DFT results

Cu$_3$ReBr$_2$F$_6$ in #12 by DFT (r2SCAN) -> cell volume per atom 18 Å³ per atom
AlB2-type WB2 in P6/mmm by optB88-vdW -> stiffness matrix element C13 236.4 GPa, stiffness matrix element C33 390.9 GPa, stiffness matrix element C44 116.4 GPa, polycrystalline Poisson's ratio ν (Hill average) 0.296, polycrystalline longitudinal elastic wave velocity v$_l$ 6.344 km s⁻¹, polycrystalline shear wave velocity 3.414 km s⁻¹
AgAsS in #62 by DFT (r2SCAN) -> Ag-site V$_{zz}$ 3.64 ×10²¹ V/m², asymmetry parameter of the electric field gradient at Ag 0.88, As-site V$_{zz}$ -14.9 ×10²¹ V/m², asymmetry parameter of the electric field gradient at As 0.46, magnitude of the As quadrupole coupling constant 112 MHz, As NQR frequency ν$_{NQR}$ (highest line) 57.8 MHz
Fm-3m SnF3(111) on R-3 CaSnO3(01-12) by r2SCAN+rVV10 -> ideal work of separation 1.15 J m⁻², shortest film–substrate distance 2.01 Å, interface dipole (ID) 1.09 eV
Mg$_4$SnSe$_6$ (magnesium tin selenide) in #9, Sn antisite on the Mg site, Wyck. 4a, frac. coords. 0.13 0.1 0.79 by r2SCAN+rVV10 with HSE06 band edges (remark: further charges may be stable) -> number of unpaired electrons (q = +2) 0.00, number of unpaired electrons (q = +1) 1, number of unpaired electrons (q = 0) 0.00
C$_{20}$H$_{22}$O$_4$ in #5 by r2SCAN+rVV10 -> elastic stiffness C44 4.8 GPa, elastic stiffness C55 8.0 GPa, elastic stiffness C66 3.7 GPa, elastic stiffness C15 1.8 GPa, elastic stiffness C25 -2.2 GPa, elastic stiffness C35 5.1 GPa
Sr$_2$Sn$_2$Te (strontium tin telluride) in #166 by DFT (r2SCAN) -> bulk modulus B 37 GPa
non-crystalline ZrO$_2$-HfO$_2$-MgO (molar ratio 66:18:16) by DFT (r2SCAN) (remark: a learned potential made the glass) -> ε$_s$ 20.804
VRhSb (vanadium rhodium antimonide) in #216 by DFT (r2SCAN) -> Drude plasma frequency 2.43 eV, Fermi velocity v$_F$ (rms) 2.63 ×10⁵ m/s, ρ$_{0λ}$ product 23.8 ×10⁻¹⁶ Ω m²
Ga$_2$SbB$_2$As$_5$ in #44 by DFT (r2SCAN) -> mass per unit volume 5.511 g/cm^3, mean nearest-neighbour (NN) spacing 2.256 Å, unit-cell edge length a 3.706 Å, unit-cell edge length b 21.14 Å, lattice constant c 5.056 Å, average distance from the Sb site to its 4 nearest neighbors 2.716 Å
GaGe$_2$SbSe$_5$ in #156, cell parameters taken from ScGe$_2$SbSe$_5$ by optPBE-vdW -> mean density of states in a window of roughly ±0.2 eV centred on E$_F$ 0.302 states/eV per atom
Cu$_3$AsS$_4$ in #31, (0 1 0) slab, outermost layer Cu$_2$S$_2$, subsurface CuAsS$_2$, from the bulk band edges by DFT (r2SCAN) -> E$_{vac}$ − E$_{VBM}$ 5.0 eV
intermetallic Ca$_8$Mg$_2$Ag in #12 by DFT (r2SCAN) -> abs. cross section per particle volume (small sphere in water, 400–700 nm) 62 μm²/μm³, abs. cross section per particle volume (small sphere in water, 700–1350 nm) 5.4 μm²/μm³
NiPtO$_2$ (nickel platinum oxide) in #166 by r2SCAN+U -> ε′(633 nm) -3.7, imaginary part of the dielectric function at 633 nm 5.7
Cu6Au in R-3m by DFT (r2SCAN) (remark: elastically unstable) -> elastic stiffness C11 245 GPa, elastic stiffness C12 125 GPa, elastic stiffness C13 108 GPa, elastic stiffness C33 249 GPa, elastic stiffness C44 26.8 GPa, elastic stiffness C14 47.9 GPa
CsCl-type CaO, at p = 4 GPa by hybrid DFT (HSE06) -> average electron effective mass 0.58 mₑ; vs measured: CaO (phase not stated) at ambient pressure: electron mass = 0.68 m_e (700 to 800 K, polaron, Hall mobility)
Cd$_2$Si$_2$AsP$_3$ in #5, (1 1 -1) slab, outermost layer P, subsurface Cd, from the bulk band edges by hybrid DFT (HSE06) -> E$_{vac}$ − E$_{VBM}$ 5.6 eV
Te$_2$SO$_7$ in #31, Cl replacing O, at (0, 0.71, 0.67) on Wyckoff site 2a, growth optimized to form this defect by r2SCAN+rVV10 with HSE06 band edges (remark: The perfect crystal gains by a distortion that a defect or a carrier set off in another calculation, so it is probably unstable at 0 K, and these numbers are for the undistorted form) -> defect formation energy with E$_F$ halfway between the VBM and CBM 1.33 eV
Ca$_9$In$_4$H (calcium indium hydride) in #87 by DFT (r2SCAN) -> interband imaginary permittivity ε″ at 0.5 eV 33, interband imaginary permittivity ε″ at 0.75 eV 24, interband imaginary permittivity ε″ at 1 eV 33, interband imaginary permittivity ε″ at 1.25 eV 26, interband imaginary permittivity ε″ at 1.5 eV 20, interband imaginary permittivity ε″ at 2 eV 13
Sc2Ru12P7 in P-6, Se substituting for P (7-fold site), 1 in 14 by hybrid DFT (HSE06) -> mean density of states in a window of roughly ±0.4 eV centred on E$_F$ 0.279 states/eV per atom
indium(110) deposited on NiMnSb(110), lattice match 4 by r2SCAN+rVV10 -> ideal work of separation 1.46 J m⁻², shortest film–substrate distance 2.48 Å, V$_{CPD}$ -0.514 eV
Ti$_5$Te$_6$ (titanium telluride) in #12 by r2SCAN+DMFT at 600 K with a fixed double counting, paramagnetic -> E$_g$ (DMFT, paramagnetic) 0.0 eV, max. local √⟨m_z²⟩ (DMFT) 1.77 μ_B, largest persistent on-site moment along one axis in the paramagnetic DMFT solution 0.74 μ_B
intermetallic Cr$_2$Ru$_3$Ir$_3$ in #6, Mössbauer hyperfine parameters of 193Ir by DFT (r2SCAN) -> average Mössbauer isomer shift (IS) referenced to iridium metal 1.06 mm/s
amorphous Al0.6Ge0.4O1.7 on GaN by r2SCAN with hybrid band edges (remark: a learned potential made the glass) -> VBO (GaN − Al$_{0.6}$Ge$_{0.4}$O$_{1.7}$) 1.87 eV
Ba$_2$WO$_5$ (barium tungsten oxide) in #62, P replacing O (site 3 of 4), on 1 of 20 sublattice sites by DFT (PBEsol) (remark: doubtful) -> net magnetic moment of the simulation cell (spin only) 0.500 μ_B, maximum local spin moment 0.215 μ_B
InGa2Al3Sb6 in P3m1 by BEEF-vdW -> cell volume per atom 32 Å³ per atom
RaSc$_2$O$_4$ (radium scandium oxide) in #62 by hybrid DFT (HSE06) -> theoretical VBM–CBM gap 4.6 eV
Ti$_2$O(PO$_4$)$_2$ in #2, O-site vacancy, 2i, frac. coords. 0.13 0.78 0.98, growth conditions minimizing the defect's E$_{form}$ by r2SCAN with HSE06 band edges -> defect formation energy ΔH$_D$,q (q = 0, E$_F$ = E$_V$) 1.23 eV
BaAuAl6 in P4/mmm, neutral Al vacancy (9-fold site), 32-atom cell by r2SCAN+SOC -> mean density of states in a window of roughly ±0.4 eV centred on E$_F$ 0.272 states/eV per atom
CaMn$_2$NbO$_6$ (calcium manganese niobium oxide) in #1 by DFT (r2SCAN) -> cell volume per atom 12 Å³ per atom
I4/mmm HfH2(112) on F-43m BeS(100), fit 2 by r2SCAN+rVV10 (remark: this method failed a lab check: work of separation) -> ideal work of separation 1.84 J m⁻²
intermetallic Li$_3$Au in #225 by DFT (r2SCAN) -> ε′(633 nm) -17, imaginary part of the dielectric function at 633 nm 4.3